DFT results

TaNb2W (P2/m, No. 10) by DFT-r2SCAN -> average Bader volume of Ta 17.3 Å^3, average Bader volume of Nb 16.0 Å^3, average Bader volume of W 20.1 Å^3
In3Al2P2As3 (Imm2, No. 44), +1.5% shear, axes [100] and [001] by DFT-HSE06 -> frequency of the lowest Γ-point optical mode (negative values denote imaginary frequencies) 49.94 cm^-1
Rh5PdZn6 (Cmmm, No. 65) by DFT-r2SCAN -> principal EFG component Vzz at the Pd site -0.74 ×10²¹ V/m², quadrupole asymmetry parameter for palladium 0.60, absolute value of the nuclear quadrupole coupling constant of palladium 11.8 MHz, highest NQR transition frequency for Pd 3.34 MHz
AgZnPO4 (P21/c), at 300 K by DFT-r2SCAN -> a-axis κph within one 100 nm crystallite 0.72 W m⁻¹ K⁻¹, lattice thermal conductivity along the c axis within a single 100 nm grain 0.80 W m⁻¹ K⁻¹
La4MnOSe6 (P63mc), neutral Se vacancy, site 6c at 0.12 0.88 0.06, Se-rich by DFT-r2SCAN -> formation energy before geometry optimization 4.13 eV, ΔM_tot 0.0 μ_B
TiSiC2 (P3m1, No. 156), at 3 GPa by DFT-HSE06 -> calculated band-gap energy 1.70 eV
(CH3NH3)2CdBr4 (Cmce) by the Bethe-Salpeter equation (on r2SCAN's bands) -> lowest singlet exciton binding energy from the Bethe–Salpeter equation 0.823 eV, E(S1) − E(T1) 355.0 meV, f_osc (first bright exciton, optimal polarization) 1.65 per nm³, total oscillator strength f_tot of the first bright exciton 0.55 per nm³, offset above S1 of the lowest singlet exciton that is not optically dark 143 meV, E(first bright exciton) − E(S1) 143 meV
RuRhPtAl3 (Amm2), +3% biaxial strain in the (001) plane by DFT-r2SCAN -> unit-cell edge length a 3.177 Å, cell length b 4.303 Å, c-axis lattice parameter 12.26 Å, theoretical density 9.508 g/cm³, mean nearest-neighbour distance 2.574 Å, d_min(Rh–first shell) 2.566 Å
ZnGeAs2 (P-4m2, No. 115) by r2SCAN+SOC (remark: The undoped crystal's own electrons and holes change the coefficient by 10 μV/K or more up to 10²⁰ per cm³ at 300 K, up to 10²⁰ at 600 K and up to 10²⁰ at 900 K, and the second set's often at heavier doping and lower temperature too. Those values, of which some even have their sign reversed, hang on the overlap, and on giving electrons and holes the same relaxation time. r2SCAN can close a real gap) -> intrinsic charge-carrier density (ni, 300 K) 3.8e+19 per cm³, intrinsic charge-carrier density (ni, 600 K) 5.2e+19 per cm³, intrinsic charge-carrier density (ni, 900 K) 7.5e+19 per cm³
La6NiGe2S14 (P3, No. 143), absolute temperature 300 K by DFT-r2SCAN -> median mean free path Λ of thermal energy carriers 47 nm, median vg of heat-carrying phonons 2.5 km/s, median τ of heat-carrying phonons 14 ps
RbAg(HF2)2 (I222, No. 23) by DFT-r2SCAN -> energy separation between the two highest valence bands 0.62 eV
AgInS2 (R-3m), electrons by HSE06+SOC -> Seebeck coefficient at 900 K and a carrier concentration of 1e+18 cm⁻³ -313 uV/K, Seebeck coefficient at 900 K and a carrier concentration of 1e+19 cm⁻³ -380 uV/K, Seebeck coefficient at 900 K and a carrier concentration of 1e+20 cm⁻³ -196 uV/K
Zr2GaSb3 (P-4m2) by PET-MAD-S 1.6 (machine-learned potential) -> frequency of the lowest Γ-point optical mode (negative values denote imaginary frequencies) 75.99 cm^-1
HfSiO4, diffusion of interstitial Fe, zircon-type, neutral, unpaired electrons: 2 by RPA+ on r2SCAN's orbitals (remark: this method missed its lab check) -> migration barrier along [0 0 1] 0.42 eV
Ir2InB2 (I4/mmm, No. 139) by DFT-r2SCAN (remark: metallic, and in good metals electrons carry most of the heat) -> bulk/shear modulus ratio 2.76, longitudinal sound velocity 4.63 km/s, transverse sound velocity 2.29 km/s, Debye sound velocity vD 2.57 km/s, Debye characteristic temperature 329 K, minimum lattice thermal conductivity κ_min 0.95 W m⁻¹ K⁻¹
BaY2O4 (Pnma, No. 62), vacant O site (Va_O), Wyckoff 4c, x = 0.07, y = 0.25, z = 0.57 by DFT-HSE06 (remark: further charges may be stable) -> zero-phonon line (ZPL) for hole capture at q = +1 3.10 eV, lattice relaxation energy for hole capture by the +1 charge state 0.94 eV, average phonon energy ⟨ħω⟩ for hole trapping at a defect of charge +1 47 meV, lower limit on the Huang–Rhys factor for hole capture by a center of charge +1 19.8, classical activation barrier to radiationless hole capture at a centre of charge +1 1.25 eV, emission peak energy for radiative hole capture in charge state +1 2.17 eV
Al2O3–IrRu interface by DFT-r2SCAN (remark: a learned potential made the glass; this method failed a lab check: effective work function on HfO₂) -> EWF 4.536 eV
UFeGa (P-62m, No. 189) by mBEEF (remark: doubtful) -> magnetization M 0.26 μB per atom
ZrPtGe (P6_3mc, No. 186) by DFT-HSE06 -> calculated band-gap energy 0.00 eV
non-crystalline SiSe (atomic ratio Si:Se = 17:83) by r2SCAN+rVV10 (remark: a learned potential made the glass) -> density (d) 3.763 g/cm³, modulus of elasticity 11.721 GPa, mean coordination number ⟨r⟩ 2.340, average bond length 2.319 Å, energy of formation from the elements -0.165 eV per atom
LiMgIn(131) surface (Cmcm, No. 63) by DFT-r2SCAN -> vacuum work function 3.87 eV
ZnGeO3 (R32), on the lattice of ZnSnO3 by HISS -> calculated Eg (direct) 3.777 eV
CdSe(000-1) contacted by ZrAl3 by DFT-r2SCAN -> interface energy per unit area 0.41 J m-2
Tl2O(0001) (R-3m)/Ca3WO6(001) (P2_1/c) heterointerface by r2SCAN+rVV10 with HSE06 band edges -> valence band offset of the film with respect to the substrate 1.96 eV, conduction band offset of the film with respect to the substrate -1.70 eV
BiZn2VO6 (P-1, No. 2), F at the O position (F_O), site multiplicity 2, Wyckoff letter i, coordinates 0.36, 0.19, 0.49 by r2SCAN with HSE06 band edges (remark: further charges may be stable) -> zero-phonon line (ZPL) for hole capture at q = 0 3.21 eV, lattice relaxation energy for hole capture by the 0 charge state 0.78 eV, average phonon energy ⟨ħω⟩ for hole trapping at a defect of charge 0 75 meV, lower limit on the Huang–Rhys factor for hole capture by a center of charge 0 10.3, classical activation barrier to radiationless hole capture at a centre of charge 0 1.91 eV, emission peak energy for radiative hole capture in charge state 0 2.44 eV
IrS2 (Pnma, No. 62), Cl at the S position (Cl_S), Wyckoff 4c, x = 0.49, y = 0.25, z = 0.72 by r2SCAN with HSE06 band edges (remark: further charges may be stable) -> trap level Et − Ev (0/+1) 1.08 eV, trap depth Ec − Et (0/+1) 0.06 eV
Ta4C3 (C2/m) by DFT-r2SCAN -> elastic constant C46 15.5 GPa
MgNiGe (Pnma, No. 62) by DFT-r2SCAN -> principal EFG component Vzz at the Mg site -0.90 ×10²¹ V/m², quadrupole asymmetry parameter for magnesium 0.50, absolute value of the nuclear quadrupole coupling constant of magnesium 4.31 MHz, highest NQR transition frequency for Mg 1.24 MHz, principal EFG component Vzz at the Ni site 3.00 ×10²¹ V/m², quadrupole asymmetry parameter for nickel 0.69
Ca5MgTe6 (C2/m), F on Te's site, site 4i at 0.26 0 0.74 by r2SCAN+rVV10 with HSE06 band edges -> zero-phonon line (ZPL) for hole capture at q = 0 2.10 eV, lattice relaxation energy for hole capture by the 0 charge state 0.71 eV, average phonon energy ⟨ħω⟩ for hole trapping at a defect of charge 0 23 meV, lower limit on the Huang–Rhys factor for hole capture by a center of charge 0 31.5, classical activation barrier to radiationless hole capture at a centre of charge 0 0.68 eV, emission peak energy for radiative hole capture in charge state 0 1.39 eV
ScTiMo2C3 (Cm, No. 8) by DFT-r2SCAN -> avg. Bader charge (Sc) 1.64 e, avg. Bader charge (Ti) 1.64 e, avg. Bader charge (Mo) 0.93 e, avg. Bader charge (C) -1.71 e
GaAl5 (Cmmm, No. 65) by DFT-r2SCAN -> volume 16.0 Å³ per atom
CsRbNaIrCl6 (F-43m, No. 216) by DFT-r2SCAN -> electron band mass 0.70 m_0